trigonal LaTiFe2Ge2 [P-3m1, No. 164] by DFT (PBEsol) → unit-cell volume 100.9 Å³, number of formula units Z 1
alpha-Ga2O3 [R-3c] by DFT (PBEsol) → cell volume (hexagonal axes, Z = 6) 292.0 Å³
cubic La6Pd13Zn4 [Im-3m, No. 229] by r2SCAN meta-GGA → cell volume (Z = 2) 916.3 Å³
orthorhombic Ti4InAg5Al6 [Fmmm, No. 69] by DFT (PBEsol) → conventional cell volume 1040 Å³, number of atoms in the cell 64
orthorhombic Pb2HfZrS6 [Pmm2, No. 25] by DFT (PBE) → conventional cell volume 263.4 Å³, number of formula units Z 1
tetragonal Ba2Sc2O5 [P4/mmm, No. 123] by DFT-LDA → volume of the unit cell 134.6 Å³, number of atoms in the cell 9, volume per atom 14.96 Å³
C15 HfV2 by RPBE → conventional cell volume (Z = 8) 404.7 Å³
triclinic ordered SiSbTe0.5Se2.5 [P1, No. 1] by HSE06+D3(BJ) → cell volume (10 atoms) 256.8 Å³